Simulation summary

formula  symmetry  method  result
orthorhombic SnSO4  No. 62  r²SCAN+rVV10  computed least direct gap 4.61 eV; computed band gap with spin-orbit coupling 4.42 eV
monoclinic LiMgAl3H12  No. 14  hybrid DFT (HSE06)  computed least direct gap 6.20 eV; computed band gap with spin-orbit coupling 6.18 eV
TcO2  P21/c  hybrid DFT (HSE06)  computed least direct gap 1.83 eV
monoclinic BaPdO3  No. 12  hybrid DFT (HSE06)  computed least direct gap 2.47 eV; computed band gap with spin-orbit coupling 2.36 eV
monoclinic Tl3YI6  No. 5  r²SCAN+rVV10  computed least direct gap 3.10 eV; computed band gap with spin-orbit coupling 2.49 eV
tetragonal Pb2MnO4  No. 114  HSE06+D3  computed least direct gap 2.80 eV
monoclinic MnIrBr6  No. 5  hybrid DFT (HSE06)  computed least direct gap 0.08 eV
K2AgIn3Se6  C2/c  r²SCANh  computed least direct gap 2.16 eV
hexagonal YHSe  No. 187  hybrid DFT (HSE06)  computed least direct gap 2.73 eV; computed band gap with spin-orbit coupling 2.29 eV
monoclinic RbCd(SCN)3  No. 14  hybrid DFT (HSE06)  computed least direct gap 4.48 eV; computed band gap with spin-orbit coupling 4.48 eV
rhombohedral La2(SeO4)3  No. 167  hybrid DFT (HSE06)  computed least direct gap 6.52 eV; computed band gap with spin-orbit coupling 6.51 eV
monoclinic C3H7NO2S  No. 14  hybrid DFT (HSE06)  computed least direct gap 5.58 eV; computed band gap with spin-orbit coupling 5.52 eV